Simulation summary

crystal & symmetry & system & functional & result \\
\hline
BeSn4SSe4 & R3m & on the lattice of BeZn4SSe4 & PET-OMat-S (machine-learned potential) & wavenumber of the lowest-lying optical phonon at the Brillouin zone centre (negative if imaginary) -65.45 cm⁻¹ \\
Fr4ZnP2 & R-3m & - & GGA-PBEsol & wavenumber of the lowest-lying optical phonon at the Brillouin zone centre (negative if imaginary) 28.21 cm⁻¹ \\
tetragonal CdRu$_{2}$Y$_{3}$ & P4/mmm, #123 & - & PET-OMat-S (machine-learned potential) & wavenumber of the lowest-lying optical phonon at the Brillouin zone centre (negative if imaginary) 57.77 cm⁻¹ \\
LuScAs2O8 & I-4m2 & - & GGA-PBEsol & wavenumber of the lowest-lying optical phonon at the Brillouin zone centre (negative if imaginary) 84.20 cm⁻¹; average high-frequency dielectric constant 3.972; orientationally averaged refractive index in the long-wavelength limit 1.993; extraordinary minus ordinary refractive index 0.159 \\
orthorhombic Cu$_{2}$GeS$_{2}$Te & Imm2, #44 & +1% [010] uniaxial strain & SevenNet-l3i5 (machine-learned potential) & wavenumber of the lowest-lying optical phonon at the Brillouin zone centre (negative if imaginary) 64.53 cm⁻¹ \\
tetragonal CaIr$_{2}$SiSn & I4mm, #107 & - & r²SCAN & wavenumber of the lowest-lying optical phonon at the Brillouin zone centre (negative if imaginary) 116.9 cm⁻¹ \\
zincblende magnesium telluride & - & -2% [110] uniaxial strain & r²SCAN & wavenumber of the lowest-lying optical phonon at the Brillouin zone centre (negative if imaginary) 239.7 cm⁻¹; Tr(κ$_{L}$)/3 at 300 K 17.72 W/m·K; isotopically pure lattice thermal conductivity κ$_{pure}$ at 300 K, averaged over x, y and z 18.71 W/m·K \\
PtCl₃I & C2/m, No. 12 & - & r2SCAN+D3(BJ) & wavenumber of the lowest-lying optical phonon at the Brillouin zone centre (negative if imaginary) 49.53 cm⁻¹ \\
tetragonal PdPtFe$_{2}$ & P4/mmm, #123 & (001) in-plane biaxial strain of +2.4% & r²SCAN & wavenumber of the lowest-lying optical phonon at the Brillouin zone centre (negative if imaginary) 105.5 cm⁻¹ \\
tetragonal SnCs$_{2}$Cl$_{2}$I$_{2}$ & I4/mmm, #139 & (100) in-plane biaxial strain of +1.6% & PET-OMAD-S+D3(BJ) (machine-learned potential) & wavenumber of the lowest-lying optical phonon at the Brillouin zone centre (negative if imaginary) 24.74 cm⁻¹ \\
LuNbS₄ & C2/c, No. 15 & - & GGA-PBEsol & wavenumber of the lowest-lying optical phonon at the Brillouin zone centre (negative if imaginary) 69.01 cm⁻¹ \\
cubic AgCuYCa & F$\bar{4}$3m, #216 & - & HSE & wavenumber of the lowest-lying optical phonon at the Brillouin zone centre (negative if imaginary) 66.24 cm⁻¹ \\